DFT results

Crystal	Functional	Remark	Density [g/cm³]	Young's modulus [GPa]	Mean coordination	Mean bond length [Å]	Formation energy [eV/atom]
amorphous As37Te63	r2SCAN+rVV10	a learned potential made the glass	5.390	19.253	2.447	2.671	0.119